DFT results

Q: What does r2SCAN give for Zr2Ti2Si3GeTe4 in C2 (remark: doubtful: it includes the strain energy of another functional's geometry)?
A: The energy relative to the Fmm2 order is -2.034 meV/atom.